According to r2SCAN+rVV10, SrTi(BO3)2 (R-3) has a modulus of elasticity in shear of 55 GPa and a modulus of elasticity of 145 GPa.
According to DFT-r2SCAN, Au1 Ca2 Ga2 (C2/m, No. 12) has a modulus of elasticity in shear of 24.3 GPa, a modulus of elasticity of 63.7 GPa, a lateral contraction ratio ν of 0.31, a volumetric mass density of 5.95 g/cm3, an inverse volume compressibility of 55.5 GPa and a universal anisotropic index of 0.48.
According to DFT-r2SCAN, Ag1 Cu4 Ge3 La2 (P-4m2, No. 115) has a modulus of elasticity in shear of 42.3 GPa, a modulus of elasticity of 111 GPa, a lateral contraction ratio ν of 0.31, a volumetric mass density of 7.75 g/cm3, an inverse volume compressibility of 99.6 GPa and a universal anisotropic index of 0.37.
According to DFT-r2SCAN, Bi2 I1 O4 Tb1 (P4/mmm, No. 123) has a modulus of elasticity in shear of 41.4 GPa, a modulus of elasticity of 105 GPa, a lateral contraction ratio ν of 0.26, a volumetric mass density of 8.58 g/cm3, an inverse volume compressibility of 66.0 GPa and a universal anisotropic index of 1.3.